| compound | space group | theory | result |
|---|---|---|---|
| Zr2Fe8Si3Ge | Amm2 | MACE-MPA-0 (machine-learned potential) | cell volume 363.0 Å³; number of atoms in the cell 28 |
| SrLa2Ga2O7 | I4/mmm | r2SCAN | volume of the unit cell 307.0 Å³; number of formula units Z 2 |
| KIn2Ga | F-43m | PET-MAD-S 1.6 (machine-learned potential) | volume of the conventional unit cell (Z = 4) 429.4 Å³; volume per atom 26.84 Å³ |
| NiCu5Al4 | Cm | r2SCAN | unit cell volume (20 atoms) 262.6 Å³ |
| ScNb3 | P63/mmc | CHGNet 0.3.0 (machine-learned potential) | cell volume V 156.4 Å³; number of atoms in the cell 8 |
| Pb3Cl3I2Br | R3 | rVV10 | unit cell volume (hexagonal axes) 957.0 Å³; number of atoms in the cell 27; volume per atom 35.44 Å³ |
| HfZrZn2 | P4mm | HSE06 | conventional cell volume 75.03 Å³; number of atoms in the cell 4; volume per atom 18.76 Å³ |
| TaMoTe4 | R3m | r²SCAN+rVV10 | volume of the conventional unit cell (hexagonal axes) 478.3 Å³; number of atoms in the cell 18; volume per atom 26.57 Å³ |
| Mo3Nb3Pt2 | R32 | r2SCAN | cell volume V (hexagonal axes) 393.5 Å³; number of atoms in the cell 24 |
| MgHfO3 | R-3 | AM05 | unit-cell volume (hexagonal axes, Z = 6) 341.7 Å³ |
| KTlSeS | Ima2 | PET-OMAD-S (machine-learned potential) | unit-cell volume (Z = 4) 431.9 Å³ |
| CdZnTe2 | R3m | PBE | volume of the unit cell (hexagonal axes, 12 atoms) 399.3 Å³ |
| Mg3InN3 | P63/mmc | r2SCAN | volume of the unit cell (Z = 2) 206.9 Å³; volume per atom 14.78 Å³ |
| Cs2RbCuWSeS4 | P2_1/m | r²SCAN+rVV10 | volume of the conventional unit cell (20 atoms) 664.0 Å³ |
| Sr5Cd12SnAs12 | P-31m | r²SCAN+rVV10 | cell volume 756.9 Å³; number of formula units Z 1 |
| Hf2TaNbC4 | P2/m | r2SCAN | cell volume (8 atoms) 94.16 Å³ |